Calculations on electron transport in Ag2InBSe4 (I-4) with HSE06 + spin-orbit coupling yield a Seebeck coefficient at 600 K and a carrier concentration of 1e+18 cm⁻³ of -329 uV/K, a Seebeck coefficient at 600 K and a carrier concentration of 1e+19 cm⁻³ of -151 uV/K and a Seebeck coefficient at 600 K and a carrier concentration of 1e+20 cm⁻³ of -46 uV/K. With HSE06 + spin-orbit coupling, we obtain for positive charge carriers (holes) in trisodium borate (Na3BO3) (P21/c) (remark: The holes are so heavy that they may hop rather than move in bands, which the calculation assumes) a Seebeck coefficient at 600 K and a carrier concentration of 1e+18 cm⁻³ of 832 uV/K, a Seebeck coefficient at 600 K and a carrier concentration of 1e+19 cm⁻³ of 634 uV/K, a Seebeck coefficient at 600 K and a carrier concentration of 1e+20 cm⁻³ of 435 uV/K and a Seebeck coefficient at 600 K and a carrier concentration of 1e+21 cm⁻³ of 238 uV/K. Calculations on electron transport in ordered Cd0.75Zn0.25S (P-43m) with HSE06 + spin-orbit coupling yield a Seebeck coefficient at 600 K and a carrier concentration of 1e+18 cm⁻³ of -364 uV/K, a Seebeck coefficient at 600 K and a carrier concentration of 1e+19 cm⁻³ of -179 uV/K and a Seebeck coefficient at 600 K and a carrier concentration of 1e+20 cm⁻³ of -56 uV/K. Calculations on electron transport in ZnPSeS2 (C2/m) with HSE06 + spin-orbit coupling yield a Seebeck coefficient at 600 K and a carrier concentration of 1e+18 cm⁻³ of -443 uV/K, a Seebeck coefficient at 600 K and a carrier concentration of 1e+19 cm⁻³ of -254 uV/K, a Seebeck coefficient at 600 K and a carrier concentration of 1e+20 cm⁻³ of -134 uV/K and a Seebeck coefficient at 600 K and a carrier concentration of 1e+21 cm⁻³ of -96 uV/K. Calculations on electron transport in Y4Si2O7S3 (I41/amd) with r2SCAN + spin-orbit coupling yield a Seebeck coefficient at 600 K and a carrier concentration of 1e+18 cm⁻³ of -624 uV/K, a Seebeck coefficient at 600 K and a carrier concentration of 1e+19 cm⁻³ of -426 uV/K and a Seebeck coefficient at 600 K and a carrier concentration of 1e+20 cm⁻³ of -229 uV/K. With r2SCAN + spin-orbit coupling, we obtain for electron transport in rubidium lithium sulfate (RbLiSO4) (P21/c) a Seebeck coefficient at 600 K and a carrier concentration of 1e+18 cm⁻³ of -512 uV/K, a Seebeck coefficient at 600 K and a carrier concentration of 1e+19 cm⁻³ of -316 uV/K and a Seebeck coefficient at 600 K and a carrier concentration of 1e+20 cm⁻³ of -138 uV/K. With HSE06 + spin-orbit coupling, we obtain for electrons in Tl2SiSe3 (P-1) a Seebeck coefficient at 600 K and a carrier concentration of 1e+18 cm⁻³ of -663 uV/K, a Seebeck coefficient at 600 K and a carrier concentration of 1e+19 cm⁻³ of -465 uV/K, a Seebeck coefficient at 600 K and a carrier concentration of 1e+20 cm⁻³ of -272 uV/K and a Seebeck coefficient at 600 K and a carrier concentration of 1e+21 cm⁻³ of -98 uV/K. Calculations on positive charge carriers (holes) in Na2S4O6·2H2O (C2) with HSE06 + spin-orbit coupling yield a Seebeck coefficient at 600 K and a carrier concentration of 1e+18 cm⁻³ of 742 uV/K, a Seebeck coefficient at 600 K and a carrier concentration of 1e+19 cm⁻³ of 543 uV/K, a Seebeck coefficient at 600 K and a carrier concentration of 1e+20 cm⁻³ of 344 uV/K and a Seebeck coefficient at 600 K and a carrier concentration of 1e+21 cm⁻³ of 142 uV/K. With r2SCAN + spin-orbit coupling, we obtain for holes in Y2SiO4(CO3) (P-1) (remark: The holes are so heavy that they may hop rather than move in bands, which the calculation assumes) a Seebeck coefficient at 600 K and a carrier concentration of 1e+18 cm⁻³ of 779 uV/K, a Seebeck coefficient at 600 K and a carrier concentration of 1e+19 cm⁻³ of 581 uV/K, a Seebeck coefficient at 600 K and a carrier concentration of 1e+20 cm⁻³ of 382 uV/K and a Seebeck coefficient at 600 K and a carrier concentration of 1e+21 cm⁻³ of 179 uV/K. Calculations on electrons in BaSi(AsO4)2 (C2/m) with HSE06 + spin-orbit coupling yield a Seebeck coefficient at 600 K and a carrier concentration of 1e+18 cm⁻³ of -486 uV/K, a Seebeck coefficient at 600 K and a carrier concentration of 1e+19 cm⁻³ of -291 uV/K and a Seebeck coefficient at 600 K and a carrier concentration of 1e+20 cm⁻³ of -119 uV/K. Calculations on positive charge carriers (holes) in BaZr(AsO4)2 (C2/m) with HSE06 + spin-orbit coupling yield a Seebeck coefficient at 600 K and a carrier concentration of 1e+18 cm⁻³ of 794 uV/K, a Seebeck coefficient at 600 K and a carrier concentration of 1e+19 cm⁻³ of 595 uV/K, a Seebeck coefficient at 600 K and a carrier concentration of 1e+20 cm⁻³ of 397 uV/K and a Seebeck coefficient at 600 K and a carrier concentration of 1e+21 cm⁻³ of 202 uV/K. With r2SCAN + spin-orbit coupling, we obtain for electron transport in InAlS3 (Cmc21) a Seebeck coefficient at 600 K and a carrier concentration of 1e+18 cm⁻³ of -588 uV/K, a Seebeck coefficient at 600 K and a carrier concentration of 1e+19 cm⁻³ of -391 uV/K, a Seebeck coefficient at 600 K and a carrier concentration of 1e+20 cm⁻³ of -205 uV/K and a Seebeck coefficient at 600 K and a carrier concentration of 1e+21 cm⁻³ of -84 uV/K. With HSE06, we obtain for positive charge carriers (holes) in hexagonal promethium sesquioxide a Seebeck coefficient at 600 K and a carrier concentration of 1e+18 cm⁻³ of 779 uV/K, a Seebeck coefficient at 600 K and a carrier concentration of 1e+19 cm⁻³ of 581 uV/K, a Seebeck coefficient at 600 K and a carrier concentration of 1e+20 cm⁻³ of 389 uV/K and a Seebeck coefficient at 600 K and a carrier concentration of 1e+21 cm⁻³ of 224 uV/K. Calculations on electrons in Rb2ThF6 (P-62m) with HSE06 + spin-orbit coupling yield a Seebeck coefficient at 600 K and a carrier concentration of 1e+18 cm⁻³ of -555 uV/K, a Seebeck coefficient at 600 K and a carrier concentration of 1e+19 cm⁻³ of -358 uV/K, a Seebeck coefficient at 600 K and a carrier concentration of 1e+20 cm⁻³ of -173 uV/K and a Seebeck coefficient at 600 K and a carrier concentration of 1e+21 cm⁻³ of -35 uV/K. With HSE06 + spin-orbit coupling, we obtain for electron transport in ordered Ba0.25Sr0.75O (Cmmm) a Seebeck coefficient at 600 K and a carrier concentration of 1e+18 cm⁻³ of -591 uV/K, a Seebeck coefficient at 600 K and a carrier concentration of 1e+19 cm⁻³ of -394 uV/K, a Seebeck coefficient at 600 K and a carrier concentration of 1e+20 cm⁻³ of -210 uV/K and a Seebeck coefficient at 600 K and a carrier concentration of 1e+21 cm⁻³ of -71 uV/K. With r2SCAN + spin-orbit coupling, we obtain for electrons in KScS2 (R-3m) a Seebeck coefficient at 600 K and a carrier concentration of 1e+18 cm⁻³ of -674 uV/K, a Seebeck coefficient at 600 K and a carrier concentration of 1e+19 cm⁻³ of -476 uV/K, a Seebeck coefficient at 600 K and a carrier concentration of 1e+20 cm⁻³ of -281 uV/K and a Seebeck coefficient at 600 K and a carrier concentration of 1e+21 cm⁻³ of -115 uV/K.